Formula	Space group	Method	Remark	Result
SrTlAlSe4	P4/nbm	MACE-MPA-0 (machine-learned potential)	-	unit-cell volume 428.5 Å³; number of atoms in the cell 14
Al₂FeNiPt₂Ti₂	P4̄m2	r²SCAN	-	unit-cell volume (8 atoms) 111.4 Å³
B2 FeRh	Pm3̄m	r²SCAN	-	unit-cell volume (2 atoms) 26.78 Å³; volume per atom 13.39 Å³
RhSn	Pm-3m	r²SCAN	-	volume of the unit cell 34.00 Å³; number of formula units Z 1; volume per atom 17.00 Å³
Ge₇Si	Cm	HSE	-	unit cell volume 360.9 Å³; number of atoms in the cell 16
NaPPtS₄	I4/mcm	GGA-PBEsol	-	unit-cell volume (Z = 4) 647.1 Å³
CoFePd₄	Cm	GGA-PBEsol	-	unit cell volume (Z = 2) 162.5 Å³; volume per atom 13.54 Å³
CuO₄S	Cmcm	GGA-PBEsol	-	volume of the unit cell 262.9 Å³; number of atoms in the cell 24
Br₆VZr	P3̄1m	r2SCAN+U+rVV10	-	unit cell volume 241.2 Å³; number of formula units Z 1; volume per atom 30.15 Å³
GaLu₂Ni₂	Immm	GGA-PBEsol	-	volume of the conventional unit cell (10 atoms) 168.8 Å³; volume per atom 16.88 Å³
NbRh₆TiTl₄	Cmmm	GGA-PBEsol	-	volume of the conventional unit cell 402.2 Å³; number of atoms in the cell 24; volume per atom 16.76 Å³
Al₂NbW₁₂	I4/m	r²SCAN	-	unit cell volume (Z = 2) 476.6 Å³
Sc3B5C	P-62m	r²SCAN	-	conventional cell volume (Z = 1) 86.85 Å³
Y4CPSe2	P2/m	r²SCAN	-	conventional cell volume 175.0 Å³; number of atoms in the cell 8
Y2ScInN4	Fmmm	GGA-PBEsol	-	unit cell volume 839.6 Å³; number of formula units Z 8
Fe₅Mn₂Pt	P4mm	GGA-PBEsol	-	cell volume V (Z = 1) 93.34 Å³; volume per atom 11.67 Å³
La4VP2Se	P2/m	HSE	not the ground state	cell volume V (Z = 1) 229.6 Å³
Ag₆IrSc	Fm3̄m	GGA-PBEsol	-	unit cell volume (Z = 4) 532.9 Å³
AlPtRhTi	I4̄m2	GGA-PBEsol	-	unit cell volume (Z = 2) 114.1 Å³
PbS₄Sr₃	R3̄m	r²SCAN	-	unit cell volume (hexagonal axes) 658.1 Å³; number of atoms in the cell 24
MgY₂	I4/mmm	mBEEF	-	volume of the unit cell (Z = 2) 179.4 Å³
AlAs₃BGa	Imm2	PET-OMAD-S (machine-learned potential)	-	volume of the unit cell (12 atoms) 233.9 Å³
AgSc₂Sn	Fm3̄m	TPSS	-	unit cell volume 335.3 Å³; number of formula units Z 4
Cu₂Mg₄Zn	R3̄m	r2SCAN+D3(BJ)-ATM	-	unit-cell volume (hexagonal axes, 21 atoms) 360.3 Å³